DFT results

Within HSE06, MnTi2NbO8 [Cmmm, #65] is found to have a magnitude of the largest Mn magnetic moment within atomic spheres of 3.36 Bohr magnetons.